Calculated properties

r²SCAN predicts that Ga1 Ge2 Pt1 Sr1 in I$\bar{4}$m2 has a permittivity at 633 nm (ε1) of -1.1 and a permittivity at 633 nm (ε2) of 22.
r²SCAN predicts that Co2 Ni1 Si1 in I$\bar{4}$m2 has a permittivity at 633 nm (ε1) of -0.28 and a permittivity at 633 nm (ε2) of 29.
r²SCAN gives Ir4 Ni1 Y5 in P4/mmm a permittivity at 633 nm (ε1) of -7.2 and a permittivity at 633 nm (ε2) of 10.
r²SCAN predicts that Ag1 Cu1 S2 in Pmmm has a permittivity at 633 nm (ε1) of 1.1 and a permittivity at 633 nm (ε2) of 7.8.
r²SCAN predicts that Cu2Au6Zn in P42/mnm has a permittivity at 633 nm (ε1) of -12 and a permittivity at 633 nm (ε2) of 4.9.
r²SCAN predicts that Al1 Co1 Ni2 in F$\bar{4}$3m has a permittivity at 633 nm (ε1) of -11 and a permittivity at 633 nm (ε2) of 16.
r²SCAN predicts that Sn2 Zn1 Zr6 in P$\bar{6}$2m has a permittivity at 633 nm (ε1) of -1.8 and a permittivity at 633 nm (ε2) of 19.
r²SCAN+rVV10 gives Ba3 Ir1 Zn1 in P2$_1$/m a permittivity at 633 nm (ε1) of 1.7 and a permittivity at 633 nm (ε2) of 12.